Simulation summary

According to r2SCAN meta-GGA, Zr2Cr4Ga3N3 (space group C2/c) has an electrons per atom (filled shells, Zr 4d) of 2.8, a band centre from the Fermi level (filled shells, Zr 4d) of -3.30 eV, an electrons per atom (filled shells, Cr 3d) of 4.8, a band centre from the Fermi level (filled shells, Cr 3d) of -2.91 eV, an electrons per atom (filled shells, Ga 4s) of 1.0 and a band centre from the Fermi level (filled shells, Ga 4s) of -7.91 eV. At the r2SCAN meta-GGA level, Yb2YTaO7 (space group Cmcm) shows an electrons per atom (filled shells, Yb 5d) of 1.1, a band centre from the valence band top (filled shells, Yb 5d) of -3.38 eV, an electrons per atom (filled shells, Yb 4f) of 13.1, a band centre from the valence band top (filled shells, Yb 4f) of -1.40 eV, an electrons per atom (filled shells, Y 4d) of 1.1 and a band centre from the valence band top (filled shells, Y 4d) of -3.02 eV. At the r2SCAN meta-GGA level, KEuCr2O8 (space group C2/m, no. 12) shows an electrons per atom (filled shells, K 3p) of 6.0, a band centre from the valence band top (filled shells, K 3p) of -10.99 eV, an electrons per atom (filled shells, Eu 5d) of 1.1, a band centre from the valence band top (filled shells, Eu 5d) of -2.96 eV, an electrons per atom (filled shells, Eu 4f) of 6.2 and a band centre from the valence band top (filled shells, Eu 4f) of -0.78 eV. According to r2SCAN meta-GGA, Y2Au3Sn2 (space group R-3m, no. 166) has an electrons per atom (filled shells, Y 4d) of 2.2, a band centre from the Fermi level (filled shells, Y 4d) of -2.98 eV, an electrons per atom (filled shells, Au 5d) of 9.6, a band centre from the Fermi level (filled shells, Au 5d) of -5.20 eV, an electrons per atom (filled shells, Sn 5s) of 1.5 and a band centre from the Fermi level (filled shells, Sn 5s) of -7.96 eV. At the r²SCAN+rVV10 level, C16H12Cl2O3 (space group Cc, no. 9) shows an electrons per atom (filled shells, Cl 3p) of 5.1 and a band centre from the valence band top (filled shells, Cl 3p) of -3.11 eV. According to r2SCAN meta-GGA, Ca6Ag5Si (space group Cmmm) has an electrons per atom (filled shells, Ag 4d) of 9.9, a band centre from the Fermi level (filled shells, Ag 4d) of -5.01 eV, an electrons per atom (filled shells, Si 3p) of 4.2 and a band centre from the Fermi level (filled shells, Si 3p) of -1.51 eV. At the r2SCAN meta-GGA level, YCuZnIn (space group F-43m) shows an electrons per atom (filled shells, Y 4d) of 2.7, a band centre from the Fermi level (filled shells, Y 4d) of -2.73 eV, an electrons per atom (filled shells, Cu 3d) of 9.7, a band centre from the Fermi level (filled shells, Cu 3d) of -3.39 eV, an electrons per atom (filled shells, Zn 3d) of 9.9 and a band centre from the Fermi level (filled shells, Zn 3d) of -8.04 eV. At the r2SCAN meta-GGA level, Ba2Zn3Al4Ge (space group P-4m2, no. 115) shows an electrons per atom (filled shells, Ba 5p) of 5.9, a band centre from the Fermi level (filled shells, Ba 5p) of -13.33 eV, an electrons per atom (filled shells, Zn 3d) of 10, a band centre from the Fermi level (filled shells, Zn 3d) of -7.36 eV, an electrons per atom (filled shells, Al 3p) of 2.8 and a band centre from the Fermi level (filled shells, Al 3p) of -2.53 eV. At the r2SCAN meta-GGA level, Ti5Fe4Pd (space group P4/mmm) shows an electrons per atom (filled shells, Ti 3d) of 2.9, a band centre from the Fermi level (filled shells, Ti 3d) of -2.07 eV, an electrons per atom (filled shells, Fe 3d) of 6.9, a band centre from the Fermi level (filled shells, Fe 3d) of -2.06 eV, an electrons per atom (filled shells, Pd 4d) of 9.2 and a band centre from the Fermi level (filled shells, Pd 4d) of -4.00 eV. According to r2SCAN meta-GGA, BaPd4Sn12 (space group Im-3, no. 204) has an electrons per atom (filled shells, Ba 5p) of 6.0, a band centre from the Fermi level (filled shells, Ba 5p) of -13.74 eV, an electrons per atom (filled shells, Pd 4d) of 9.3, a band centre from the Fermi level (filled shells, Pd 4d) of -3.53 eV, an electrons per atom (filled shells, Sn 5s) of 1.5 and a band centre from the Fermi level (filled shells, Sn 5s) of -6.94 eV. At the r²SCAN+rVV10 level, C4H12Cu3N20 (space group P-1, no. 2) shows an electrons per atom (filled shells, Cu 3d) of 9.3, a band centre from the valence band top (filled shells, Cu 3d) of -2.48 eV, an electrons per atom (filled shells, C 2p) of 3.0, a band centre from the valence band top (filled shells, C 2p) of -5.71 eV, an electrons per atom (filled shells, N 2p) of 3.3 and a band centre from the valence band top (filled shells, N 2p) of -5.44 eV. At the r²SCAN+U+rVV10 level, RbCuAuBr6 (space group P1, no. 1) shows an electrons per atom (filled shells, Br 4p) of 5.4 and a band centre from the valence band top (filled shells, Br 4p) of -1.80 eV. According to r2SCAN meta-GGA, LaNiPdGa (space group P-3m1, no. 164) has an electrons per atom (filled shells, Pd 4d) of 9.2, a band centre from the Fermi level (filled shells, Pd 4d) of -3.53 eV, an electrons per atom (filled shells, Ga 4s) of 1.2, a band centre from the Fermi level (filled shells, Ga 4s) of -7.07 eV, an electrons per atom (filled shells, Ga 4p) of 2.3 and a band centre from the Fermi level (filled shells, Ga 4p) of -2.90 eV. At the r2SCAN meta-GGA level, CdO (space group Pm-3n, no. 223) shows an electrons per atom (filled shells, Cd 4d) of 9.9, a band centre from the valence band top (filled shells, Cd 4d) of -6.47 eV, an electrons per atom (filled shells, O 2p) of 5.3 and a band centre from the valence band top (filled shells, O 2p) of -1.85 eV. According to r2SCAN meta-GGA, Rh2As (space group Fm-3m, no. 225) has an electrons per atom (filled shells, Rh 4d) of 8.3, a band centre from the Fermi level (filled shells, Rh 4d) of -2.62 eV, an electrons per atom (filled shells, As 4s) of 1.5, a band centre from the Fermi level (filled shells, As 4s) of -12.65 eV, an electrons per atom (filled shells, As 4p) of 3.3 and a band centre from the Fermi level (filled shells, As 4p) of -5.34 eV. According to r2SCAN meta-GGA, Pd6PtZn5 (space group Immm, no. 71) has an electrons per atom (filled shells, Pd 4d) of 9.5, a band centre from the Fermi level (filled shells, Pd 4d) of -3.00 eV, an electrons per atom (filled shells, Pt 5d) of 9.3, a band centre from the Fermi level (filled shells, Pt 5d) of -2.70 eV, an electrons per atom (filled shells, Zn 3d) of 10 and a band centre from the Fermi level (filled shells, Zn 3d) of -7.26 eV.